## CaZrV$_{2}$O$_{8}$ [I$\bar{4}$m2]
DFT (r2SCAN) results
remark: signs depend on the cell's orientation
piezoelectric stress coefficient e$_{15}$: 0.05 C m⁻²
piezoelectric stress coefficient e$_{31}$: -0.12 C m⁻²

## GaGeAsS [P3m1]
HSE06+SOC results
intrinsic Seebeck coefficient at 900 K with DOS scattering: 194 μV/K